DFT results

Ba5V5O14 (P-3m1) (+1.5% biaxial strain in the (0001) plane) was studied in PBEsol (remark: doubtful), where its energy relative to the unstrained cell equals 3.758 meV/atom and its mean in-plane stress, positive in tension equals 2.954 GPa.

The (110) surface of NaAlTi3O8 (Cm) was studied in r2SCAN, where its surface energy equals 1.02 J/m2.

Within r2SCAN+rVV10, CsLiPuCl4 (P21/m) is found to have an electron effective mass of 29.00 m_e.

Within r2SCAN with HSE06 band edges, Co substituting for Zr in ZrInCuSe3 (Cmcm, No. 63) (at the chemical potential limit most favorable to the defect) (remark: further charges may be stable) is found to have a formation energy with Fermi level at valence band top (charge -2) of 1.95 eV and a formation energy with Fermi level at valence band top (charge -3) of 2.41 eV.

Within r2SCAN+rVV10 with HSE06 band edges, a CsPbF3(100) (Pm-3m)/PtS(101) (P42/mmc) heterostructure is found to have a valence offset (film less substrate) of -0.47 eV.

Within r2SCAN+rVV10, C(110) (Fd-3m) on top of SrNb2O6(010) (P21/c) is found to have a shortest distance across of 1.41 Å.

Within HSE06, PtLa2SrO5 (P4/mbm, No. 127) is found to have a calculated least direct gap of 4.16 eV, a calculated band gap with spin-orbit coupling of 3.66 eV and a calculated least direct gap with spin-orbit coupling of 3.87 eV.

Al2Au4AgMn (R-3m, No. 166) was studied in r2SCAN, where its mean Bader basin volume (Mn) equals 10.6 Å³, its mean Bader basin volume (Ag) equals 15.5 Å³, its mean Bader basin volume (Au) equals 22.4 Å³ and its mean Bader basin volume (Al) equals 7.8 Å³.

Zn9Pd3Y (C2/m, No. 12) was studied in r2SCAN, where its mean Bader basin volume (Y) equals 15.9 Å³, its mean Bader basin volume (Pd) equals 18.3 Å³ and its mean Bader basin volume (Zn) equals 14.6 Å³.

Within r2SCAN+rVV10, C13H17NO3 (Cc, No. 9) is found to have an electron mass (at 18° from [10−1]) of 4.1 m_e, an electron mass (along b) of 8.1 m_e and an electron mass (at 8° from [101]) of 18 m_e.

PuCaO4 (R-3m, No. 166) was studied in r2SCAN+U, where its energy above hull equals 34 meV/atom and its density equals 7.64 g/cm³.

CaRbCsH4 (Cmcm, No. 63) was studied in AM05, where its formation energy equals -0.44 eV/atom.

Within r2SCAN, the 189Os nuclear gamma resonance (NGR) spectrum of OsTaZr (Imma, No. 74) is found to have an isomer shift against a source of ¹⁸⁹Ir (Os) of -1.41 mm/s.

Within r2SCAN+rVV10, Sr4Ba2As3O2 (I4/mmm, No. 139) is found to have a mean Bader charge (Ba) of 1.34 e, a mean Bader charge (Sr) of 1.43 e, a mean Bader charge (As) of -1.81 e and a mean Bader charge (O) of -1.50 e.

CuN2H6Br (001) (C2/c, No. 15) (terminated by H over half a plane of Cu and NH, from the bulk band edges) was studied in HSE06, where its surface ionization energy equals 4.47 eV.

Cu2GeO3 (Imm2) was studied in r2SCAN, where its mean Bader charge (Cu) equals 0.67 e, its mean Bader charge (Ge) equals 2.41 e and its mean Bader charge (O) equals -1.25 e.

Within r2SCAN+rVV10 shifted to the HSE06 gap, cesium tetrachloroplatinate (P4/mmm, No. 123) is found to have an onset of direct absorption at 1 per μm of 5.33 eV, a calculated onset above band gap of 1.72 eV, an onset of direct absorption at 10 per μm of 5.65 eV, a direct absorption at 589 nm of 0.00 per μm and an efficiency of an ideal solar cell 0.5 μm thick by direct absorption of 0.0 %.

Within HSE06, parabrandtite (Ca2Mn(AsO4)2·2H2O) is found to have a sizes of the largest moments within atomic spheres (Mn) of 4.24 μB.

Within r2SCAN, Al4CaBaO8 (Imm2, No. 44) is found to have a strongest Raman line of 464 cm-1, a strongest Raman line percent of area of 20, a strongest Raman line efficiency of 11 ×10⁻⁹ per cm per sr, a total Raman efficiency of 56 ×10⁻⁹ per cm per sr and a mean electronic permittivity of 2.91.

Within r2SCAN+rVV10, SnSTe (P2/m, No. 10) is found to have a bulk modulus of 30 GPa.

C6H13ClN2 (Cmc21, No. 36) was studied in r2SCAN+rVV10, where its electrons per atom (filled shells, Cl 3p) equals 5.7 and its band centre from the valence band top (filled shells, Cl 3p) equals -0.92 eV.

sulfuric anhydride (P21/c, No. 14) was studied in optB88-vdW, where its electron effective mass equals 1.33 m_e.

rutile-type ruthenium oxide (applied [110]–[001] shear of +4.5%) was studied in PET-OMAD-S (machine-learned potential), where its energy relative to the unstrained cell equals 6.651 meV/atom and its shear stress equals 4.636 GPa.

hcp lutetium was studied in r2SCAN, where its strongest Raman line equals 75 cm-1.